Calculated properties

We ran r2SCAN+rVV10 on D03-ordered triiron aluminide (100) on rhombohedral lithium cobalt oxide (10-14) (remark: this method failed a lab check: work of separation) and found that its work of separation is 3.54 J/m².

When Cs<sub>2</sub>RbNbTe<sub>4</sub> (I-42m) is calculated with r2SCAN+rVV10, the formation energy is -0.98 eV/atom.

When C<sub>10</sub>H<sub>22</sub>O<sub>2</sub>Sn (P-1) is calculated with r2SCAN+rVV10, the electron density of states mass is 4.7 m_e, the effective density of conduction states at 300 K is 2.6e+20 per cm³, the distance to the next conduction band is 0.23 eV, the hole mass is 3.2 m_e, the hole density of states mass is 5.5 m_e and the effective density of valence states at 300 K is 3.2e+20 per cm³.

When CoSO4·H2O (C2/c) is calculated with r2SCAN+U, the bulk over shear modulus is 2.12, the longitudinal sound speed is 5.54 km/s, the transverse sound speed is 2.98 km/s, the mean sound speed is 3.33 km/s, the Debye temperature is 462 K and the minimum lattice thermal conductivity is 1.4 W/(m K).

We ran r2SCAN on Fe14GaGe (Cmmm) and found that its net magnetic moment is 2.27 μB/atom.

We ran r2SCAN+U on AgCuFeO<sub>4</sub> (C2/m) and found that its shear modulus is 24.6 GPa, its Young's modulus is 68.7 GPa, its Poisson ratio is 0.40, its density is 5.91 g/cm³, its hydrostatic bulk modulus is 111 GPa and its universal anisotropy index is 3.4.

When KRuHCl<sub>6</sub> (P-1) is calculated with HSE06, the computed least direct gap is 1.71 eV.

When Y<sub>2</sub>InS(10-10) (P6<sub>3</sub>/mmc) is calculated with r2SCAN (remark: on (10−10), with the saddle 0.09 eV below the gas), the barrier to splitting gaseous NH3 in r2SCAN is 0.00 eV.

We ran HSE12s on Ti<sub>2</sub>PdAl<sub>3</sub> (R-3m) (remark: without LO-TO splitting) and found that its highest zone-center phonon frequency is 513 cm-1.

We ran r2SCAN+rVV10 on RbSn2Br5 (I4/mcm) and found that its bulk modulus is 16 GPa.

We ran r2SCAN on cubic Rb<sub>2</sub>TiF<sub>6</sub> (Fm-3m) and found that its bulk over shear modulus is 2.42, its longitudinal sound speed is 2.93 km/s, its transverse sound speed is 1.51 km/s, its mean sound speed is 1.69 km/s, its Debye temperature is 194 K and its minimum lattice thermal conductivity is 0.49 W/(m K).

When Sb<sub>2</sub>AlNAs<sub>2</sub> (P-3m1) is calculated with PBEsol (remark: without LO-TO splitting), the highest zone-center phonon frequency is 285 cm-1.

We ran r2SCAN on Pb<sub>2</sub>CdSnTe<sub>4</sub> (P2/m) and found that its volume is 32.5 Å³/atom.

When MgNbRh<sub>2</sub> (Fm-3m) is calculated with r2SCAN (remark: elastically unstable), the elastic constant (C11) is 163 GPa, the elastic constant (C12) is 205 GPa and the elastic constant (C44) is 79.5 GPa.

When RbNaZn<sub>3</sub>O<sub>4</sub> (Cm) is calculated with AFQMC on cohesion (against r2SCAN), the correction by AFQMC to the cohesive energy is -0.02 eV per atom.

We ran HSE06 on TlV2S4 (Imm2) and found that its computed least direct gap is 1.13 eV.

We ran r2SCAN on WMoRuCo<sub>5</sub> (P1) and found that its density of states within about 0.4 eV of the Fermi level is 0.837 states/eV per atom and its energy relative to the Amm2 order is -0.010 meV/atom.

We ran BEEF-vdW on a nanosheet of Zr<sub>3</sub>NbTe<sub>8</sub> (R-3m) (2 layers) and found that its cleavage energy is 0.20 J/m2.

When an Ir atom occupying an In lattice site in rock-salt InP (Fm-3m) (25% Ir) is calculated with r2SCAN, the density of states within about 0.4 eV of the Fermi level is 0.349 states/eV per atom.

We ran r2SCAN+U on LuNiO2 (I41/amd) and found that its volume is 12.4 Å³/atom.

We ran r2SCAN on Y<sub>2</sub>Rh<sub>4</sub>IrB<sub>4</sub> (Fmmm) and found that its mean Bader basin volume (Y) is 14.5 Å³, its mean Bader basin volume (Rh) is 16.5 Å³, its mean Bader basin volume (Ir) is 19.7 Å³ and its mean Bader basin volume (B) is 8.5 Å³.

When valence-band holes in alpha-HgS is calculated with HSE06 with spin–orbit coupling, the highest power factor over relaxation time (300 K) is 13 ×10¹⁰ W/(m K² s), the highest power factor over relaxation time (600 K) is 29 ×10¹⁰ W/(m K² s) and the highest power factor over relaxation time (900 K) is 42 ×10¹⁰ W/(m K² s).

When ZnSbF<sub>7</sub> (Imma) is calculated with r2SCAN shifted to the HSE06 gap, the refractive index at long wavelengths is 1.40, the electronic permittivity is 1.97, the refractive index at 589 nm is 1.41, the birefringence at long wavelengths is 0.006, the birefringence at 589 nm is 0.006 and the Abbe number is 77.

We ran HSE06 on SrMn<sub>2</sub>Sn<sub>2</sub> (I4/mmm) and found that its density of states within about 0.2 eV of the Fermi level is 0.165 states/eV per atom and its largest spin moment on one atom is 4.490 μB.